With HSE06, we obtain for S migration by the vacancy mechanism in GeO2 in P3121 (α-quartz, on O's site, paired with a vacancy of O, charge 0) (remark: The program warned of excitonic_instability at the lowest form or on the highest hop, so an electronic state may not be the lowest; At the highest saddle the closed shell isn't the lowest electronic state) a migration barrier E_m in the [0 0 1] direction of 3.73 eV.

Calculations on Ti hopping between interstitial positions in monoclinic HfO₂ in P2₁/c, no. 14 (q = +2) with HSE06 (remark: If the spin changes on the way, to 2 unpaired electrons, the barrier in r2SCAN could be as low as 2.66 eV; If the spin changes on the way, to 2 unpaired electrons, the barrier in HSE06 could be as low as 2.61 eV) yield a migration barrier E_m in the [1 0 1] direction of 2.83 eV.

With HSE06 on a learned potential's paths, we obtain for O migration by the interstitial mechanism in Cs2UO4 in I4/mmm (path: the easiest) a migration barrier of 1.76 eV.

With r2SCAN on a learned potential's paths, we obtain for Cu diffusion via vacancies in famatinite-type Cu₃AsSe₄ (path: the easiest) a migration barrier of 0.74 eV.

Calculations on Ca hopping between interstitial positions in zinc blende BN in F4̄3m, no. 216 (q = +2) with r²SCAN (remark: In r2SCAN a form with the displaced host atom further from the guest, or the host further rearranged, lies up to 0.3 eV below the lowest compact form) yield an energy barrier for three-dimensional migration of 2.24 eV.

With CCSD(T) embedded in RPA+, we obtain for Co hopping between interstitial positions in rutile SnO₂ (q = +3) (remark: At the highest saddle the closed shell isn't the lowest electronic state; If the spin changes on the way, to 2 unpaired electrons, the barrier in r2SCAN could be as low as 1.11 eV; If the spin changes on the way, to 2 unpaired electrons, the barrier in HSE06 could be as low as 0.92 eV; If the spin changes on the way, to 4 unpaired electrons, the barrier in r2SCAN in the smaller cell could be as low as 1.18 eV; HSE06's own value at that k-point differs by 0.38 eV from that with the cell's usual sampling, so the defect's levels disperse or its state differs; The program warned of excitonic_instability; this method missed its lab check) an activation energy for migration along [0 0 1] of 2.20 eV.

Calculations on B migration by the interstitial mechanism in Pt in Fm-3m (fcc) with r²SCAN yield an energy barrier for three-dimensional migration of 1.22 eV.

Calculations on diffusion of the Ti_Zn-V_Zn complex in zinc blende ZnS in F4̄3m, no. 216 (q = 0) with r²SCAN yield an energy barrier for three-dimensional migration of 1.24 eV and an energy of the highest saddle point for an impurity jump of 0.99 eV.